Simulation summary

Crystal	Space group	Functional	Result
ScTi14Re5OsB18	Amm2, orthorhombic	DFT (PBEsol)	unit cell volume 814.3 Å³; number of atoms in the cell 78; volume per atom 10.44 Å³
BaPd	Cmcm	DFT (r2SCAN)	unit cell volume (8 atoms) 245.0 Å³
Cd3SbClI2	Pm	HSE12s	unit cell volume 275.6 Å³; number of atoms in the cell 7; volume per atom 39.37 Å³
CsFeSe2	Immm	r2SCAN+rVV10	unit cell volume 501.6 Å³; number of atoms in the cell 16; volume per atom 31.35 Å³
low-cristobalite AlPO4	-	DFT (r2SCAN)	unit cell volume 351.4 Å³; number of formula units Z 4; volume per atom 14.64 Å³
beryllium copper antimonide BeCuSb	R-3m, rhombohedral	PET-OMAD-S (machine-learned potential)	unit cell volume (hexagonal axes, 18 atoms) 298.8 Å³
KCaBi	P4/nmm	optB86b-vdW	unit cell volume (Z = 2) 237.9 Å³
MgMn2O4	Imma	DFT (PBE)	unit cell volume (Z = 4) 296.0 Å³